## Si3As4 in C2/m
r2SCAN meta-GGA results
unit cell volume: 1416 Å³
number of formula units Z: 8

## ZnCdSSe in #160
Stillinger-Weber (force field) results
unit cell volume (hexagonal axes): 565.9 Å³
number of atoms in the cell: 24
volume per atom: 23.58 Å³

## AgBePt2 in #225
SevenNet-0 (machine-learned potential) results
volume of the conventional unit cell: 236.9 Å³
number of atoms in the cell: 16

## IrTi3Hf2 in #166
DFT (PBEsol) results
unit cell volume (hexagonal axes): 314.2 Å³
number of atoms in the cell: 18

## SnCs2Br3I3 in #42
PET-OMAD-S (machine-learned potential) results
unit cell volume: 1415 Å³
number of atoms in the cell: 36

## cubic ZrO2 in Fm-3m
DFT-LDA results
volume of the conventional unit cell (12 atoms): 127.1 Å³
volume per atom: 10.60 Å³

## Zr2NaCl6 in #162
DFT (PBEsol) results
unit-cell volume (9 atoms): 219.7 Å³

## AlMn5B6 in #11
r2SCAN meta-GGA results
cell volume V: 202.8 Å³
number of atoms in the cell: 24